According to HSE06+D3, chromium aluminum carbide MAX phase (P6₃/mmc, #194) has a total magnetic moment of 0.45 μB/formula unit.
According to DFT-r2SCAN, Co₂Fe₅Si (Fm3̄m, #225) has a magnetic moment of 16.12 μB/formula unit.
According to AM05, trimanganese silicide (Pm3̄m, #221) has a net magnetic moment of 5.05 μB/formula unit.
According to r2SCAN+rVV10, DyAsTe (Pnma, #62) (remark: 4f moments left out) has a magnetic moment per formula unit of 0.00 μB.